With DFT (LDA), we obtain for SrMn2Al9 [P6/mmm] a magnetic moment per formula unit of 2.39 μB.
With HSEsol, we obtain for rhombohedral CrSc3O6 [R-3, #148] (remark: in its own antiferromagnetic order) a magnetic moment per formula unit of 0.00 μB.
Calculations on Na3Ca3AlAs4 [P63mc] with r²SCAN+rVV10 yield a magnetic moment per formula unit of 0.00 μB.
Calculations on rhombohedral AuBaBH4 [R3m, #160] with DFT (r2SCAN) yield a magnetic moment per formula unit of 0.00 μB.
Calculations on WTa3Co7Cu [P3m1] with DFT (PBEsol) (remark: another spin order may be lower) yield a magnetic moment per formula unit of 2.49 μB.
With DFT (r2SCAN), we obtain for cubic BePt [P2_13, #198] a magnetic moment per formula unit of 0.00 μB.
Calculations on Sr3Fe2RuO9 [P4/mmm] with DFT (r2SCAN) yield a magnetic moment per formula unit of 10.75 μB.
With DFT (PBE), we obtain for orthorhombic TaVSe4 [Cmmm, #65] (remark: another spin order may be lower) a magnetic moment per formula unit of 1.74 μB.
With DFT (PBE), we obtain for HfNi5 [P6/mmm] a magnetic moment per formula unit of 1.15 μB.
With DFT (r2SCAN), we obtain for monoclinic InScY4 [P2_1/m, #11] a magnetic moment per formula unit of 1.48 μB.
Calculations on cubic Pd6RhCo [Fm-3m, #225] with DFT (r2SCAN) yield a magnetic moment per formula unit of 5.00 μB.
With DFT (r2SCAN), we obtain for Ca3O2(OH)2 [R-3m] a magnetic moment per formula unit of 0.00 μB.
Calculations on Cs2RbAs2Cl9 [P-3m1] with r²SCAN+rVV10 yield a magnetic moment per formula unit of 0.00 μB.
With DFT (r2SCAN), we obtain for hexagonal CrSr3N3 [P6_3/m, #176] a magnetic moment per formula unit of 0.00 μB.
Calculations on Ca6PtI10 [P-1] with r²SCAN+rVV10 yield a magnetic moment per formula unit of 0.00 μB.
Calculations on hexagonal SnMg2Te3 [P6_3/mmc, #194] with r²SCAN+rVV10 yield a magnetic moment per formula unit of 0.00 μB.